Computed values

tetragonal Hf₂Ir₂Co₂InGa (No. 82) was studied in r2SCAN meta-GGA (remark: another spin order may be lower), where its net magnetic moment equals 2.12 μB per formula unit.

orthorhombic TbFeAl (No. 38) was studied in r2SCAN meta-GGA (remark: 4f moments left out), where its net magnetic moment equals 0.74 μB per formula unit.

Ba2PtBi2 (Imm2) was studied in r2SCAN meta-GGA, where its net magnetic moment equals 0.00 μB per formula unit.

Within r2SCAN meta-GGA, monoclinic BeMoO₃ (No. 4) is found to have a net magnetic moment of 0.00 μB per formula unit.